Simulation summary

SrSc4Zn5 (space group #123)
functional: r2SCAN
conventional cell volume: 201.1 Å³
number of formula units Z: 1

WGeSi (space group I4mm)
functional: PET-OMat-S (machine-learned potential)
conventional cell volume: 87.20 Å³
number of formula units Z: 2

Li2Ca (space group #227)
functional: PBEsol
conventional cell volume (24 atoms): 652.2 Å³
volume per atom: 27.18 Å³

Pb4SnSe3Te2 (space group #160)
functional: GFN1-xTB (tight binding)
conventional cell volume (hexagonal axes, Z = 3): 801.4 Å³
volume per atom: 26.71 Å³

La2HgGeO6 (space group #123)
functional: WC
conventional cell volume (10 atoms): 136.4 Å³

rock salt AgBr
functional: r2SCAN
conventional cell volume (8 atoms): 193.6 Å³
volume per atom: 24.20 Å³

LiAuF6 (space group #176)
functional: r2SCAN
conventional cell volume (Z = 2): 200.8 Å³

CdCr2S4 thiospinel
functional: vdW-DF2
conventional cell volume: 1180 Å³
number of atoms in the cell: 56

Zn2ZrSiO6 (space group R3)
functional: MACE-MPA-0 (machine-learned potential)
conventional cell volume (hexagonal axes, 30 atoms): 314.5 Å³

Hf2ZrTi3Sn3 (space group #38)
functional: HSE06
conventional cell volume (18 atoms): 367.7 Å³

ZrCuAg (space group #129)
functional: MACE-MPA-0 (machine-learned potential)
remark: doubtful: it relaxed to a cell whose proportions differ from the given one's by over 8%
conventional cell volume (6 atoms): 107.0 Å³

Ta5C4N (space group #166)
functional: OFR2
conventional cell volume (hexagonal axes): 330.4 Å³
number of atoms in the cell: 30